Simulation summary

Crystal & Theory & Remark & Result & experiment \\
\hline
cubic BP(110) deposited on cubic LaAlO$_3$(110) & r²SCAN+rVV10 & - & work of separation (WoS) 1.50 J m-2; minimum interfacial distance 1.47 Å; interface dipole (ID) 1.90 eV & - \\
orthorhombic CaTi$_2$O$_4$(021) deposited on cubic TiC(100) & r²SCAN+rVV10 & - & work of separation (WoS) 2.90 J m-2; minimum interfacial distance 2.18 Å; work function of the film minus that of the substrate -0.738 eV & - \\
hexagonal Na$_3$P(0001) deposited on orthorhombic Zn$_2$PN$_3$(100) & r²SCAN+rVV10 & - & work of separation (WoS) 0.98 J m-2; minimum interfacial distance 2.27 Å; interface dipole (ID) -1.59 eV & - \\
cubic TbMg(110) deposited on orthorhombic GeSe(001) & r²SCAN+rVV10 & this method failed a lab check: work of separation & work of separation (WoS) 2.55 J m-2 & - \\
trigonal PdTe$_2$(0001) deposited on orthorhombic ZrTe$_5$(010) & r²SCAN+rVV10 & - & work of separation (WoS) 0.24 J m-2; minimum interfacial distance 3.69 Å; work function of the film minus that of the substrate 0.37 eV & - \\
Zr (10-10) on Ag2BaSnSe4 (010) & r²SCAN+rVV10 & this method failed a lab check: work of separation & work of separation (WoS) 2.60 J m-2 & - \\
hexagonal ZnO(10-10) deposited on rhombohedral Ga$_2$O$_3$(01-12), lattice match 2 & r²SCAN+rVV10 & - & work of separation (WoS) 1.31 J m-2; minimum interfacial distance 1.93 Å; interface dipole (ID) 0.0441 eV & - \\
I4/mmm Cs2HgO2(001) on Pm-3m SrZrO3(100) & r²SCAN+rVV10 & - & work of separation (WoS) 1.44 J m-2; minimum interfacial distance 2.25 Å; interface dipole (ID) -3.76 eV & - \\
tetragonal BaAu$_2$O$_4$(110) deposited on SiO$_2$(101) [I-42d] & r²SCAN+rVV10 & - & work of separation (WoS) 0.79 J m-2; minimum interfacial distance 1.60 Å; interface dipole (ID) -0.74 eV & - \\
cubic Nb$_3$Pt(100) deposited on orthorhombic Ba$_3$GeO(010) & r²SCAN+rVV10 & this method failed a lab check: work of separation & work of separation (WoS) 2.01 J m-2 & - \\
hexagonal Zn(0001) deposited on rhombohedral InF$_3$(0001) & r²SCAN+rVV10 & this method failed a lab check: work of separation & work of separation (WoS) 0.565 J m-2 & - \\
P6222 TaGe2(10-10) on Amm2 BaTiO3(010) & r²SCAN+rVV10 & this method failed a lab check: work of separation & work of separation (WoS) 1.91 J m-2 & - \\
Pb(111)/MoC(10−10) interface & r²SCAN+rVV10 & - & interfacial cleavage energy 1.67 J m-2; adhesion work (no more than twice the surface energy of the metal) 0.93 J m-2; Young's contact angle 0 degrees; interlayer distance at the interface 2.27 Å & - \\
tetragonal AlInAs$_2$(112) [zincblende (110)] deposited on rhombohedral MoS$_2$(0001) & r²SCAN+rVV10 & - & work of separation (WoS) 0.250 J m-2; minimum interfacial distance 3.18 Å; interface dipole (ID) -0.109 eV & - \\
Fd-3m Si(100) on R-3m KLaO2(10-14) & r²SCAN+rVV10 & - & work of separation (WoS) 1.74 J m-2; minimum interfacial distance 1.76 Å; interface dipole (ID) 4.60 eV & - \\
orthorhombic Nb$_2$C(201) deposited on cubic CoSi(100) & r²SCAN+rVV10 & - & work of separation (WoS) 3.98 J m-2; minimum interfacial distance 1.91 Å; work function of the film minus that of the substrate -0.59 eV & - \\
orthorhombic Sr$_2$PdO$_3$(001) deposited on cubic La$_2$Hf$_2$O$_7$(110) & r²SCAN+rVV10 & - & work of separation (WoS) 1.14 J m-2; minimum interfacial distance 2.09 Å; interface dipole (ID) -1.18 eV & - \\
Ag(111)/polar orthorhombic hafnia-structured ZrO$_2$(210) interface & r²SCAN+rVV10 & this method failed a lab check: a work of adhesion's change between two substrates & interfacial cleavage energy 0.83 J m-2; adhesion work (no more than twice the surface energy of the metal) 0.83 J m-2; Young's contact angle 109 degrees & Ag on ZrO2: work of adhesion 0.43 J/m² (liquid metal) \\
tetragonal RuO$_2$(110) deposited on tetragonal Ni$_3$P(110) & r²SCAN+rVV10 & - & work of separation (WoS) 1.66 J m-2; minimum interfacial distance 1.67 Å; work function of the film minus that of the substrate 0.61 eV & - \\
cubic TiN(100) deposited on cubic CdSe(100) & r²SCAN+rVV10 & this method failed a lab check: work of separation & work of separation (WoS) 0.835 J m-2 & - \\
tetragonal CuAl$_2$(101) deposited on orthorhombic Pd$_2$B(110) & r²SCAN+rVV10 & - & work of separation (WoS) 2.70 J m-2; minimum interfacial distance 2.45 Å; work function of the film minus that of the substrate 0.29 eV & - \\
hexagonal MoP(0001) deposited on tetragonal NdSF(001) & r²SCAN+rVV10 & this method failed a lab check: work of separation & work of separation (WoS) 2.36 J m-2 & - \\
R-3m As(0001) on P4/mbm Hf3Si2(110) & r²SCAN+rVV10 & - & work of separation (WoS) 3.25 J m-2; minimum interfacial distance 2.55 Å; work function of the film minus that of the substrate 0.25 eV & - \\
P21/c Pt5Se4(001) on F-43m AlAs(110) & r²SCAN+rVV10 & this method failed a lab check: work of separation & work of separation (WoS) 0.930 J m-2 & - \\
rhombohedral NaLuS$_2$(0001) deposited on orthorhombic ScAlN$_2$(110) [wurtzite (10-10)] & r²SCAN+rVV10 & - & work of separation (WoS) 0.87 J m-2; minimum interfacial distance 2.24 Å; interface dipole (ID) -1.24 eV & - \\
tetragonal CdGeAs$_2$(100) deposited on hexagonal CaTa$_4$O$_{11}$(11-20) & r²SCAN+rVV10 & - & work of separation (WoS) 0.897 J m-2; minimum interfacial distance 1.84 Å; interface dipole (ID) 0.906 eV & - \\
C2/m ZnV2O6(201) on P21/m V2O5(001) & r²SCAN+rVV10 & - & work of separation (WoS) 0.180 J m-2; minimum interfacial distance 2.56 Å; interface dipole (ID) 0.0830 eV & - \\
hexagonal BN(0001) deposited on hexagonal Si$_3$N$_4$(10-10) & r²SCAN+rVV10 & - & work of separation (WoS) 0.56 J m-2; minimum interfacial distance 2.00 Å; interface dipole (ID) -1.70 eV & - \\
tetragonal BaHBr(101) deposited on tetragonal AlGaAs$_2$(100) [zincblende (110)] & r²SCAN+rVV10 & - & work of separation (WoS) 0.726 J m-2; minimum interfacial distance 1.72 Å; interface dipole (ID) -1.40 eV & - \\
cubic Nb$_3$Sn(110) deposited on orthorhombic GdAlO$_3$(001) & r²SCAN+rVV10 & this method failed a lab check: work of separation & work of separation (WoS) 2.40 J m-2 & - \\
Cd(0001) on SrO-ended SrTiO3(001) (cubic perovskite structure) & r²SCAN+rVV10 & this method failed a lab check: a work of adhesion's change between two substrates & interfacial cleavage energy 0.63 J m-2; adhesion work (no more than twice the surface energy of the metal) 0.63 J m-2; Young's contact angle 68 degrees & - \\
cubic NiAl(110) deposited on hexagonal Pd$_2$Si(10-10) & r²SCAN+rVV10 & - & work of separation (WoS) 3.08 J m-2; minimum interfacial distance 2.31 Å; work function of the film minus that of the substrate 0.14 eV & - \\